First-principles data

Calculations on Zr2Ni6Si [C2/m] with DFT-r2SCAN yield a real part of the dielectric constant at a wavelength of 633 nm of -5.3 and an imaginary part of the dielectric function at 633 nm of 20. With r2SCAN shifted to the HSE06 gap, we obtain for Fr2PdF5 [P4/mmm] a calculated E_onset − Eg of 0.03 eV, a direct absorption onset at α = 10 μm⁻¹ of 3.01 eV, an α at 589 nm (direct transitions only) of 0.00 per μm and a photovoltaic efficiency limit of a 0.5 μm film from direct optical transitions of 4.5 %. Calculations on the (100) surface of BiAlO3 [Pnma] (10.8 Å film) with DFT-r2SCAN yield a mean nearest-neighbor separation of 1.955 angstrom, a separation of the film's two opposite outermost atomic planes of 10.18 angstrom and a minimum nearest-neighbour distance of 1.801 angstrom. Calculations on Ca3Ag8 [Im-3m] with DFT-r2SCAN yield a principal component of the electric field gradient at the calcium site of 0.60 ×10²¹ V/m², a Ca-site field-gradient asymmetry parameter of 0.00, a magnitude of the Ca quadrupole coupling constant of 0.596 MHz and a frequency of the uppermost Ca NQR line of 0.128 MHz. Calculations on SrLaPd2 [P2_1/m] with DFT-r2SCAN yield a C11 of 72.9 GPa, a C12 of 47.4 GPa, a C13 of 33.9 GPa, a C22 of 70.7 GPa, a C23 of 46.0 GPa and a C33 of 75.6 GPa. With DFT-r2SCAN, we obtain for LaCo4Ge4 [I4/m] a shortest Co–Ge bond length of 2.33 angstrom and a shortest La–Co bond length of 3.17 angstrom. Calculations on WAl5 [R32] (-1% biaxial strain in the (10-10) plane) with PET-OMAD-S (machine-learned potential) yield a V/N of 15 A^3/atom. Calculations on La7As5Te [Cmcm] with r2SCAN+rVV10 yield an average net Bader charge per La atom of 1.47 e, an average net Bader charge per As atom of -1.77 e and an average net Bader charge per Te atom of -1.49 e. With DFT-r2SCAN, we obtain for Mg2RhGa3 [C2/c] a volume-normalized absorption cross section of a small nanosphere in water (400–700 nm) of 11 μm²/μm³ and a volume-normalized absorption cross section of a small nanosphere in water (700–1350 nm) of 3.7 μm²/μm³. With HISS, we obtain for Ra2SrCaBr8 [C2/m] (+2% uniaxial strain along [010]) a calculated min. direct gap of 5.844 eV, an elastic strain energy of 0.685 meV/atom and a uniaxial normal stress (compression negative) of 0.311 GPa. With DFT-PBEsol, we obtain for Co3Al4 [I4/mmm] (remark: without LO-TO splitting) an ω_max(Γ) of 420 cm^-1. With DFT-HSE06, we obtain for the (001) surface of Ba2ZrS4 [I4/mmm] (S-terminated, with Ba beneath, from the bulk band edges) a surface ionization energy of 5.0 eV. With r2SCAN+rVV10, we obtain for C16H16BeN2O3 [P-1] a N 2p electron count per atom (filled states) of 3.4, a nitrogen 2p band centre (filled states only, valence band top at zero) of -4.67 eV, a H 1s electron count per atom (filled states) of 0.7, a hydrogen 1s band centre (filled states only, valence band top at zero) of -5.92 eV, a C 2p electron count per atom (filled states) of 2.8 and a carbon 2p band centre (filled states only, valence band top at zero) of -5.09 eV. With DFT-r2SCAN, we obtain for ordered MgS0.25Se0.75 [Pm-3m] (-0.5% uniaxial strain along [001]) a V/N of 20 A^3/atom. Calculations on Zr4SiGe [Imma] with DFT-HSE06 yield a N(E) within ~0.4 eV of EF of 0.580 states/eV per atom. With r2SCAN shifted to the HSE06 gap, we obtain for LaYO3 [C2] a static index of refraction (electronic only) of 1.92, a high-frequency dielectric constant ε∞ of 3.70, a real refractive index (589 nm) of 1.96, a birefringence in the long-wavelength limit of 0.005, a birefringence (λ = 589 nm) of 0.005 and a constringence of 39. With PET-MAD-S 1.6 (machine-learned potential), we obtain for CsCdAs [P4/nmm] a lowest q = 0 optical phonon frequency ν_opt (minus sign if imaginary) of 54.13 cm^-1, an average lattice thermal conductivity at room temperature of 1.277 W/m·K, a lattice thermal conductivity perpendicular to the c axis at room temperature of 1.635 W/m·K, a phonon thermal conductivity along the c-axis at room temperature of 0.562 W/m·K and a κl,avg (300 K, no isotope scattering) of 1.279 W/m·K. Calculations on CaIr2Al2 [P4/nmm] with DFT-r2SCAN yield a bulk modulus B0 of 129 GPa. With r2SCAN+rVV10, we obtain for a Rh2P(111) (Fm-3m)/GdNbO4(110) (C2/c) junction, lattice match 3 (remark: this method failed a lab check: work of separation) an ideal work of separation (W_sep) of 1.07 J/m². Calculations on Ba2InO [Cmcm] with r2SCAN+rVV10 yield an O 2p electron count per atom (filled states) of 5.3 and an EF-referenced center of mass of the occupied O 2p partial DOS of -4.03 eV. Calculations on Nb2MnRu [Fm-3m] with DFT-r2SCAN yield a magnetic moment per atom of 0.0 Bohr magnetons per atom. Calculations on ZrAl3-type Pd3In [I4/mmm] with DFT-r2SCAN yield a Pd 4d electron count per atom (filled states) of 9.4, an EF-referenced center of mass of the occupied Pd 4d partial DOS of -2.53 eV, an In 5s electron count per atom (filled states) of 1.1, an EF-referenced center of mass of the occupied In 5s partial DOS of -6.00 eV, an In 5p electron count per atom (filled states) of 1.9 and an EF-referenced center of mass of the occupied In 5p partial DOS of -3.64 eV. With r2SCAN+U, we obtain for Li2FeW2O8 [P-1] a V/N of 11 A^3/atom. With r2SCAN and r2SCAN+rVV10, we obtain for Mg2CdSe3 [Cc] (remark: signs depend on the cell's orientation) an electrooptic constant r51 of -0.94 pm/V, an electrooptic constant r13 of -0.83 pm/V, an electrooptic constant r31 of -0.10 pm/V and an electrooptic constant r53 of 0.04 pm/V.